Computed values

r2SCAN meta-GGA run on monoclinic lithium scandium indium telluride Li4Sc3InTe8 (space group C2/m, no. 12) finished: theoretical Eg (direct) = 0.259 eV
PBE0 run on rhombohedral LAO (space group R-3c, no. 167), vacancy–Ca defect pair (V_La–Ca_La) (remark: Ca_La–v_La(-4) may not be converged) finished: binding energy (energy released on pairing) for Ca_La′ + V_La′′′ -> (Ca_La–V_La)′′′′ = -0.42 eV
DFT (PBEsol) run on Ba2BeN2 (space group I4/mmm), -1.5% uniaxial strain along [100] finished: V/N = 19.6 Å3/atom
r2SCAN meta-GGA run on tetragonal thallium barium copper oxide TlBa2CuO5 (space group P4/mmm, no. 123) finished: R at λ = 450 nm = 15 %, R at λ = 550 nm = 12 %, R at λ = 633 nm = 17 %, R at λ = 650 nm = 17 %
r2SCAN meta-GGA run on ErAl3 (space group R-3m) finished: absorptive part of the interband relative permittivity at 0.5 eV = 70, absorptive part of the interband relative permittivity at 0.75 eV = 48, absorptive part of the interband relative permittivity at 1 eV = 39, absorptive part of the interband relative permittivity at 1.25 eV = 33, absorptive part of the interband relative permittivity at 1.5 eV = 33, absorptive part of the interband relative permittivity at 2 eV = 32
r2SCAN meta-GGA run on beta-diniobium carbide finished: density of states at the Fermi level = 0.37 per eV per atom
r2SCAN meta-GGA run on tetragonal lanthanum iron aluminum oxide La2FeAlO6 (space group I4/m, no. 87), +3% biaxial strain in the (001) plane, other dimensions held (remark: not the ground state) finished: lowest optical-branch frequency at the BZ center (negative for an imaginary mode) = -98.96 cm^-1
HSE06 hybrid DFT run on tetragonal copper gallium chloride CuGaCl4 (space group I-4, no. 82), -1% biaxial strain in the (001) plane finished: theoretical VBM–CBM gap = 3.89 eV
r2SCAN meta-GGA run on hexagonal tungsten molybdenum nickel phosphide WMoNi2P4 (space group P-6m2, no. 187) finished: shear elastic modulus = 120 GPa, Young's modulus = 300 GPa, lateral contraction ratio ν = 0.25, crystallographic density Dx = 8.07 g/cc, modulus of hydrostatic compression = 202 GPa, A^U = 0.20
r2SCAN meta-GGA run on Y2NbRu3 (space group Cmmm), 99Ru Mössbauer spectrum finished: average isomer shift relative to Ru metal = -0.10 mm/s
r2SCAN meta-GGA run on hexagonal scandium ruthenium gallium germanide Sc3Ru3GaGe2 (space group P-62m, no. 189) finished: R at λ = 450 nm = 47 %, R at λ = 550 nm = 48 %, R at λ = 633 nm = 53 %, R at λ = 650 nm = 53 %
HSE06 hybrid DFT run on monoclinic calcium manganese oxide CaMn4O6 (space group P21, no. 4) finished: theoretical min. direct gap = 2.18 eV
r2SCAN+rVV10 run on monoclinic magnesium tungstate (MgWO4) (space group C2/c, no. 15) finished: lowest optical-branch frequency at the BZ center (negative for an imaginary mode) = 88.83 cm^-1
r2SCAN meta-GGA run on ScGa3N4 (space group Cm) finished: hydrostatic pressure coefficient of the energy gap = 35.2 meV/GPa, theoretical band gap volume deformation potential = -6.25 eV, theoretical volume deformation potential of the minimum direct band gap = -6.84 eV, modulus of hydrostatic compression = 178 GPa
r2SCAN+rVV10 run on monoclinic La4SiTeS2 (space group P2/m, no. 10) finished: mean energy of the filled tellurium 5s states measured from the Fermi level = -11.93 eV, per-atom electron population of the occupied Te(5p) states = 4.3, mean energy of the filled tellurium 5p states measured from the Fermi level = -3.64 eV, per-atom electron population of the occupied S(3p) states = 4.6, mean energy of the filled sulfur 3p states measured from the Fermi level = -4.32 eV
r2SCAN meta-GGA run on hexagonal CaAl5 intermetallic (space group P6/mmm, no. 191) finished: shortest Al–Al bond length = 2.71 Å, closest Ca–Al contact distance = 3.23 Å
r2SCAN meta-GGA run on tetragonal hafnium ruthenium carbide Hf4Ru12C3 (space group P4/mmm, no. 123) finished: V/N = 13.8 Å3/atom
r2SCAN+U run on cubic TiHfAmSrO6 (space group F-43m, no. 216) finished: size of the spin moment per americium atom with spin-orbit interaction included = 6.23 μ_B, size of the spin moment per titanium atom with spin-orbit interaction included = 0.16 μ_B, total spin mag. moment incl. SO coupling = 6.85 μB per formula unit
r2SCAN meta-GGA run on hexagonal Ca5InAl5 intermetallic (space group P-6m2, no. 187) (remark: metallic, and in good metals electrons carry most of the heat) finished: B/G ratio = 1.70, longitudinal wave velocity = 5.43 km/s, shear sound velocity = 3.12 km/s, Debye velocity = 3.46 km/s, Debye temp. = 350 K, κL,min = 0.75 W/(m·K)
r2SCAN meta-GGA run on monoclinic InSeO3F (space group P21/m, no. 11) finished: V/N = 15.0 Å3/atom
r2SCAN+D3(BJ) run on hexagonal Te2Se (space group P63mc, no. 186), +3% uniaxial strain along [1-100] (remark: without LO-TO splitting) finished: highest-frequency Γ mode without LO–TO splitting = 197 cm^-1
r2SCAN+rVV10 run on amorphous Si–Zr–O–N (27.8 at.% Si, 7.8 at.% Zr, 50.9 at.% O and 13.5 at.% N) (remark: a learned potential made the glass; this method failed its lab check; its conductivities tend to be low) finished: Allen–Feldman κ at 100 K = 0.400 W/(m·K), Allen–Feldman κ at 150 K = 0.569 W/(m·K), Allen–Feldman κ at 200 K = 0.691 W/(m·K), Allen–Feldman κ at 250 K = 0.782 W/(m·K), Allen–Feldman κ at 400 K = 0.946 W/(m·K), Allen–Feldman κ at 500 K = 1.01 W/(m·K)
r2SCAN + spin-orbit coupling run on niningerite (magnesium sulfide), hole transport finished: thermoelectric power (TEP) at 900 K with doping of 1e+18 per cubic centimetre = 795 μV K⁻¹, thermoelectric power (TEP) at 900 K with doping of 1e+19 per cubic centimetre = 597 μV K⁻¹, thermoelectric power (TEP) at 900 K with doping of 1e+20 per cubic centimetre = 400 μV K⁻¹, thermoelectric power (TEP) at 900 K with doping of 1e+21 per cubic centimetre = 210 μV K⁻¹
r2SCAN meta-GGA run on Zn3Ga12Al (space group P-1) finished: EFG Vzz (Al) = -2.24 ×10²¹ V/m², Al-site field-gradient asymmetry parameter = 0.02, Al quadrupolar coupling constant CQ (absolute value) = 7.93 MHz, highest ν_NQR(Al) = 2.38 MHz
r2SCAN meta-GGA run on NaZr2(PO4)3 (space group R-3c), at 300 K finished: median group velocity vg of the heat carriers = 3.1 km/s
HSE06 hybrid DFT run on cubic ZrNbGa4 intermetallic (space group F-43m, no. 216) finished: formation energy from the elements = -0.38 eV per atom
r2SCAN meta-GGA run on orthorhombic Pd6Ag5Bi intermetallic (space group Immm, no. 71) finished: density of states at the Fermi level = 0.28 per eV per atom
r2SCAN+rVV10 run on Cmcm CaAg(010) on P63/mmc Zr2N2S(0001) (remark: this method failed a lab check: work of separation) finished: work of separation (WoS) = 1.05 J/m^2
r2SCAN+rVV10 run on LaMg3As3 (space group R-3), at 600 K finished: 50% quantile of the κL-weighted phonon frequency distribution = 45 cm^-1, 90% quantile of the κL-weighted phonon frequency distribution = 93 cm^-1
r2SCAN+rVV10 with HSE06 band edges run on tetragonal silver cadmium aluminum telluride AgCd2AlTe4 (space group I-42m, no. 121), Al-site Cr finished: luminescence band width at 300 K for capture of a hole by the defect with charge -1 = 0.22 eV
r2SCAN meta-GGA run on Nb6WMo5 (space group Immm) finished: shear elastic modulus = 77.7 GPa, Young's modulus = 209 GPa, lateral contraction ratio ν = 0.35, crystallographic density Dx = 10.1 g/cc, modulus of hydrostatic compression = 229 GPa, A^U = 0.72
r2SCAN meta-GGA run on tetragonal Mo2Fe3Al intermetallic (space group P4/mmm, no. 123) finished: density of states within about 0.2 eV of the Fermi energy = 0.705 states/eV per atom, electron spin polarization in an energy window around EF = 51.08 %, maximum local spin moment = 2.290 μ_B